Calculated properties

[the study of adsorption in HSE06 (starting from r2SCAN's structures)] tetragonal tungsten silicide (110) surface: adsorption energy of O by HSE06 = -0.66 eV
[the study of adsorption in HSE06 (starting from r2SCAN's structures)] Cu2MgSiSe4 (space group Pmn21), (010) surface: adsorption energy of O by HSE06 = 1.08 eV, adsorption energy of S by HSE06 = 1.16 eV, adsorption energy of O less that of S by HSE06 = -0.08 eV